First-principles data

crystal & symmetry & functional & result \\
\hline
Rb$_{2}$SnAs$_{2}$S$_{6}$ & P-3 & r2SCAN+rVV10 & size of the S NMR quadrupolar coupling C$_{Q}$ 25.6 MHz; frequency of the uppermost S NQR line 14.7 MHz \\
BaTa2As2 & I4/mmm & r2SCAN & size of the Ta NMR quadrupolar coupling C$_{Q}$ 1531 MHz; frequency of the uppermost Ta NQR line 328 MHz; electric field gradient (EFG) V$_{zz}$ at arsenic nuclei 1.35 ×10²¹ V/m²; EFG asymmetry (As) 0.00; size of the As NMR quadrupolar coupling C$_{Q}$ 10.1 MHz; frequency of the uppermost As NQR line 5.06 MHz \\
RbGeF$_{5}$ & P4/mmm & r2SCAN & size of the Ge NMR quadrupolar coupling C$_{Q}$ 75.7 MHz; frequency of the uppermost Ge NQR line 12.6 MHz \\
Mg3Ni6Ga2 & Im-3m & r2SCAN & size of the Ni NMR quadrupolar coupling C$_{Q}$ 10.0 MHz; frequency of the uppermost Ni NQR line 5.59 MHz; electric field gradient (EFG) V$_{zz}$ at gallium nuclei 13.8 ×10²¹ V/m²; EFG asymmetry (Ga) 0.00; size of the Ga NMR quadrupolar coupling C$_{Q}$ 57.0 MHz; frequency of the uppermost Ga NQR line 28.5 MHz \\
MoCrPt$_{6}$ & P4/mmm & r2SCAN & size of the Cr NMR quadrupolar coupling C$_{Q}$ 5.62 MHz; frequency of the uppermost Cr NQR line 2.81 MHz \\
CaCu$_{2}$In$_{9}$ & I4$_{1}$/amd & r2SCAN & size of the Cu NMR quadrupolar coupling C$_{Q}$ 11.8 MHz; frequency of the uppermost Cu NQR line 6.56 MHz \\
TlPbO$_{2}$Br & P2$_{1}$/m & r2SCAN+rVV10 & size of the Br NMR quadrupolar coupling C$_{Q}$ 257 MHz; frequency of the uppermost Br NQR line 129 MHz \\
In2Ga2Ge & P4/mbm & r2SCAN & size of the Ga NMR quadrupolar coupling C$_{Q}$ 15.6 MHz; frequency of the uppermost Ga NQR line 8.48 MHz; electric field gradient (EFG) V$_{zz}$ at germanium nuclei 6.26 ×10²¹ V/m²; EFG asymmetry (Ge) 0.00; size of the Ge NMR quadrupolar coupling C$_{Q}$ 29.7 MHz; frequency of the uppermost Ge NQR line 4.94 MHz \\
Ba2LuOsO6 & Fm-3m & r2SCAN & size of the Lu NMR quadrupolar coupling C$_{Q}$ 49.4 MHz; frequency of the uppermost Lu NQR line 10.6 MHz; electric field gradient (EFG) V$_{zz}$ at oxygen nuclei 5.53 ×10²¹ V/m²; EFG asymmetry (O) 0.04; size of the O NMR quadrupolar coupling C$_{Q}$ 3.42 MHz; frequency of the uppermost O NQR line 1.03 MHz \\
Cs$_{2}$KMn$_{3}$F$_{12}$ & C2/c & r2SCAN+U & size of the K NMR quadrupolar coupling C$_{Q}$ 1.91 MHz; frequency of the uppermost K NQR line 1.00 MHz \\
Ti2Ni9As & P4/mmm & r2SCAN & size of the As NMR quadrupolar coupling C$_{Q}$ 22.1 MHz; frequency of the uppermost As NQR line 11.1 MHz \\
TaAl$_{4}$ & I4/m & r2SCAN & size of the Al NMR quadrupolar coupling C$_{Q}$ 8.98 MHz; frequency of the uppermost Al NQR line 2.47 MHz \\
CaMg2Sb2 & P-3m1 & r2SCAN+rVV10 & size of the Mg NMR quadrupolar coupling C$_{Q}$ 0.358 MHz; frequency of the uppermost Mg NQR line 0.107 MHz; electric field gradient (EFG) V$_{zz}$ at antimony nuclei 1.09 ×10²¹ V/m²; EFG asymmetry (Sb) 0.00; size of the Sb NMR quadrupolar coupling C$_{Q}$ 14.4 MHz; frequency of the uppermost Sb NQR line 4.31 MHz \\
(C$_{4}$H$_{4}$N$_{2}$)(C$_{2}$I$_{2}$F$_{4}$) & P-1 & r2SCAN+rVV10 & size of the I NMR quadrupolar coupling C$_{Q}$ 2085 MHz; frequency of the uppermost I NQR line 625 MHz \\
HoVO4 & I41/a & r2SCAN & size of the O NMR quadrupolar coupling C$_{Q}$ 1.93 MHz; frequency of the uppermost O NQR line 0.549 MHz \\
Hf3Zr3FeAl2 & P-62m & r2SCAN & size of the Zr NMR quadrupolar coupling C$_{Q}$ 37.4 MHz; frequency of the uppermost Zr NQR line 10.9 MHz; electric field gradient (EFG) V$_{zz}$ at iron nuclei 7.80 ×10²¹ V/m²; EFG asymmetry (Fe) 0.00; electric field gradient (EFG) V$_{zz}$ at aluminum nuclei 3.03 ×10²¹ V/m²; EFG asymmetry (Al) 0.01 \\
LaMgInGe$_{2}$ & P3m1 & r2SCAN & size of the Mg NMR quadrupolar coupling C$_{Q}$ 2.92 MHz; frequency of the uppermost Mg NQR line 0.875 MHz; electric field gradient (EFG) V$_{zz}$ at indium nuclei -3.16 ×10²¹ V/m²; EFG asymmetry (In) 0.00; size of the In NMR quadrupolar coupling C$_{Q}$ 58.9 MHz; frequency of the uppermost In NQR line 9.82 MHz \\
Sc$_{3}$Co$_{2}$In$_{3}$ & P-62m & r2SCAN & size of the Co NMR quadrupolar coupling C$_{Q}$ 38.7 MHz; frequency of the uppermost Co NQR line 8.13 MHz; electric field gradient (EFG) V$_{zz}$ at indium nuclei 13.6 ×10²¹ V/m²; EFG asymmetry (In) 0.94; size of the In NMR quadrupolar coupling C$_{Q}$ 254 MHz; frequency of the uppermost In NQR line 39.2 MHz \\
Nb$_{2}$CuIn & P4/mmm & r2SCAN & size of the Cu NMR quadrupolar coupling C$_{Q}$ 21.4 MHz; frequency of the uppermost Cu NQR line 10.7 MHz; electric field gradient (EFG) V$_{zz}$ at indium nuclei -13.3 ×10²¹ V/m²; EFG asymmetry (In) 0.00; size of the In NMR quadrupolar coupling C$_{Q}$ 249 MHz; frequency of the uppermost In NQR line 41.4 MHz \\
BaSr(SeO3)2 & R-3 & r2SCAN & size of the O NMR quadrupolar coupling C$_{Q}$ 8.33 MHz; frequency of the uppermost O NQR line 2.49 MHz \\
ZnSb & P2$_{1}$/c & r2SCAN+rVV10 & size of the Sb NMR quadrupolar coupling C$_{Q}$ 371 MHz; frequency of the uppermost Sb NQR line 105 MHz \\
Ba$_{2}$ScInSe$_{5}$ & Cmc2$_{1}$ & r2SCAN+rVV10 & size of the In NMR quadrupolar coupling C$_{Q}$ 187 MHz; frequency of the uppermost In NQR line 29.5 MHz \\
SrMg4Sn2 & P42/mnm & r2SCAN & size of the Mg NMR quadrupolar coupling C$_{Q}$ 3.37 MHz; frequency of the uppermost Mg NQR line 0.973 MHz; electric field gradient (EFG) V$_{zz}$ at tin nuclei 9.17 ×10²¹ V/m²; EFG asymmetry (Sn) 0.05 \\
PaOBr & R-3m & r2SCAN+rVV10 & size of the Br NMR quadrupolar coupling C$_{Q}$ 25.7 MHz; frequency of the uppermost Br NQR line 12.9 MHz \\